Calculated properties

Within r²SCAN, tetragonal HfMg$_2$Sc in P4mm is found to have a Sc 3d projected DOS at the Fermi level (states/eV per Sc atom) of 0.49 and a Hf 5d projected DOS at the Fermi level (states/eV per Hf atom) of 0.40.
tetragonal Ga$_5$Ta$_2$ in P4/mbm was studied in r²SCAN, where its Ta 5d projected DOS at the Fermi level (states/eV per Ta atom) equals 0.53, its Ga 4s projected DOS at the Fermi level (states/eV per Ga atom) equals 0.038 and its Ga 4p projected DOS at the Fermi level (states/eV per Ga atom) equals 0.20.
tetragonal ZnAuSc$_2$ in P4/mmm was studied in r²SCAN, where its Sc 3d projected DOS at the Fermi level (states/eV per Sc atom) equals 0.75, its Au 5d projected DOS at the Fermi level (states/eV per Au atom) equals 0.072 and its Zn 3d projected DOS at the Fermi level (states/eV per Zn atom) equals 0.013.
Within r²SCAN, monoclinic Ga$_3$Ti$_4$Y$_2$N$_3$ in C2/c is found to have an Y 4d projected DOS at the Fermi level (states/eV per Y atom) of 0.60, a Ti 3d projected DOS at the Fermi level (states/eV per Ti atom) of 0.86, a Ga 4s projected DOS at the Fermi level (states/eV per Ga atom) of 0.045, a Ga 4p projected DOS at the Fermi level (states/eV per Ga atom) of 0.18 and a N 2p projected DOS at the Fermi level (states/eV per N atom) of 0.057.
CrPd5Cu2 in Pbam was studied in r²SCAN, where its Cr 3d projected DOS at the Fermi level (states/eV per Cr atom) equals 1.04, its Pd 4d projected DOS at the Fermi level (states/eV per Pd atom) equals 0.43 and its Cu 3d projected DOS at the Fermi level (states/eV per Cu atom) equals 0.12.
Within r²SCAN, orthorhombic InAu$_3$Ba$_2$ in Fmmm is found to have a Ba 5d projected DOS at the Fermi level (states/eV per Ba atom) of 0.66, an Au 5d projected DOS at the Fermi level (states/eV per Au atom) of 0.072, an In 5s projected DOS at the Fermi level (states/eV per In atom) of 0.057 and an In 5p projected DOS at the Fermi level (states/eV per In atom) of 1.45.
rhombohedral Al$_{12}$ZrMg$_{16}$ in R3m was studied in r²SCAN, where its Zr 4d projected DOS at the Fermi level (states/eV per Zr atom) equals 1.25 and its Al 3p projected DOS at the Fermi level (states/eV per Al atom) equals 0.30.
Within r²SCAN, tetragonal CuPtMg$_2$ in I-4m2 is found to have a Pt 5d projected DOS at the Fermi level (states/eV per Pt atom) of 0.17 and a Cu 3d projected DOS at the Fermi level (states/eV per Cu atom) of 0.072.
Within r²SCAN, rhombohedral ZnAg$_3$Mg$_4$ in R-3m is found to have an Ag 4d projected DOS at the Fermi level (states/eV per Ag atom) of 0.024 and a Zn 3d projected DOS at the Fermi level (states/eV per Zn atom) of 0.003.
monoclinic GaIrBa$_4$ in C2/c was studied in r²SCAN, where its Ba 5d projected DOS at the Fermi level (states/eV per Ba atom) equals 0.31, its Ir 5d projected DOS at the Fermi level (states/eV per Ir atom) equals 0.13, its Ga 4s projected DOS at the Fermi level (states/eV per Ga atom) equals 0.009 and its Ga 4p projected DOS at the Fermi level (states/eV per Ga atom) equals 0.56.
Within r²SCAN, orthorhombic PdNiLaCa in Amm2 is found to have a Ca 3d projected DOS at the Fermi level (states/eV per Ca atom) of 0.32, a La 5d projected DOS at the Fermi level (states/eV per La atom) of 0.78, a La 4f projected DOS at the Fermi level (states/eV per La atom) of 0.075, a Ni 3d projected DOS at the Fermi level (states/eV per Ni atom) of 0.29 and a Pd 4d projected DOS at the Fermi level (states/eV per Pd atom) of 0.095.
tetragonal FeMn$_2$Zr$_3$ in P4/mmm was studied in r²SCAN, where its Zr 4d projected DOS at the Fermi level (states/eV per Zr atom) equals 0.79, its Mn 3d projected DOS at the Fermi level (states/eV per Mn atom) equals 0.80 and its Fe 3d projected DOS at the Fermi level (states/eV per Fe atom) equals 0.62.
orthorhombic UScSe$_3$ in Cmcm was studied in r²SCAN, where its Sc 3d projected DOS at the Fermi level (states/eV per Sc atom) equals 0.092, its U 6d projected DOS at the Fermi level (states/eV per U atom) equals 0.043, its U 5f projected DOS at the Fermi level (states/eV per U atom) equals 0.33 and its Se 4p projected DOS at the Fermi level (states/eV per Se atom) equals 0.013.
hexagonal CoLa$_6$Te$_2$ in P-62m was studied in r²SCAN+rVV10, where its La 5d projected DOS at the Fermi level (states/eV per La atom) equals 0.80, its La 4f projected DOS at the Fermi level (states/eV per La atom) equals 0.096, its Co 3d projected DOS at the Fermi level (states/eV per Co atom) equals 0.47, its Te 5s projected DOS at the Fermi level (states/eV per Te atom) equals 0.012 and its Te 5p projected DOS at the Fermi level (states/eV per Te atom) equals 0.075.
Within r²SCAN, tetragonal CuPt$_4$Pd in P4/mmm is found to have a Pd 4d projected DOS at the Fermi level (states/eV per Pd atom) of 1.75, a Pt 5d projected DOS at the Fermi level (states/eV per Pt atom) of 1.45 and a Cu 3d projected DOS at the Fermi level (states/eV per Cu atom) of 0.50.
monoclinic Cu$_2$Pd$_5$Ti$_5$ in C2/m was studied in r²SCAN, where its Ti 3d projected DOS at the Fermi level (states/eV per Ti atom) equals 0.87, its Pd 4d projected DOS at the Fermi level (states/eV per Pd atom) equals 0.18 and its Cu 3d projected DOS at the Fermi level (states/eV per Cu atom) equals 0.11.
Within r²SCAN+rVV10, hexagonal IrCa$_6$Sb$_2$ in P-62m is found to have a Ca 3d projected DOS at the Fermi level (states/eV per Ca atom) of 0.31, an Ir 5d projected DOS at the Fermi level (states/eV per Ir atom) of 0.11, a Sb 5s projected DOS at the Fermi level (states/eV per Sb atom) of 0.012 and a Sb 5p projected DOS at the Fermi level (states/eV per Sb atom) of 0.10.
Within r²SCAN, orthorhombic Rh$_5$FeNb$_2$ in Pbam is found to have a Nb 4d projected DOS at the Fermi level (states/eV per Nb atom) of 0.24, a Fe 3d projected DOS at the Fermi level (states/eV per Fe atom) of 0.35 and a Rh 4d projected DOS at the Fermi level (states/eV per Rh atom) of 0.42.
Within r²SCAN, tetragonal GaInZn$_2$Rh$_4$ in P4/mmm is found to have a Rh 4d projected DOS at the Fermi level (states/eV per Rh atom) of 0.45, a Zn 3d projected DOS at the Fermi level (states/eV per Zn atom) of 0.012, an In 5s projected DOS at the Fermi level (states/eV per In atom) of 0.031, an In 5p projected DOS at the Fermi level (states/eV per In atom) of 0.13, a Ga 4s projected DOS at the Fermi level (states/eV per Ga atom) of 0.026 and a Ga 4p projected DOS at the Fermi level (states/eV per Ga atom) of 0.13.
Within r²SCAN, tetragonal Ga$_3$Cu$_4$MgSr$_2$ in P-4m2 is found to have a Sr 4d projected DOS at the Fermi level (states/eV per Sr atom) of 0.64, a Cu 3d projected DOS at the Fermi level (states/eV per Cu atom) of 0.13, a Ga 4s projected DOS at the Fermi level (states/eV per Ga atom) of 0.054 and a Ga 4p projected DOS at the Fermi level (states/eV per Ga atom) of 0.84.
Within r²SCAN, Sc3Mg3PtAu2 in P-62m is found to have a Sc 3d projected DOS at the Fermi level (states/eV per Sc atom) of 1.42, a Pt 5d projected DOS at the Fermi level (states/eV per Pt atom) of 0.12 and an Au 5d projected DOS at the Fermi level (states/eV per Au atom) of 0.063.
Within r²SCAN+rVV10, BaSn2Sb2 in R-3m is found to have a Ba 5d projected DOS at the Fermi level (states/eV per Ba atom) of 0.003, a Sn 5s projected DOS at the Fermi level (states/eV per Sn atom) of 0.004, a Sn 5p projected DOS at the Fermi level (states/eV per Sn atom) of 0.005, a Sb 5s projected DOS at the Fermi level (states/eV per Sb atom) of 0.002 and a Sb 5p projected DOS at the Fermi level (states/eV per Sb atom) of 0.008.
Within r²SCAN, inverse Heusler AlCuFe$_2$ is found to have a Fe 3d projected DOS at the Fermi level (states/eV per Fe atom) of 0.56, a Cu 3d projected DOS at the Fermi level (states/eV per Cu atom) of 0.17 and an Al 3p projected DOS at the Fermi level (states/eV per Al atom) of 0.29.
Within r²SCAN, rhombohedral Sn$_4$AlPt$_2$ in R-3m is found to have a Pt 5d projected DOS at the Fermi level (states/eV per Pt atom) of 0.12, an Al 3p projected DOS at the Fermi level (states/eV per Al atom) of 0.12, a Sn 5s projected DOS at the Fermi level (states/eV per Sn atom) of 0.058 and a Sn 5p projected DOS at the Fermi level (states/eV per Sn atom) of 0.21.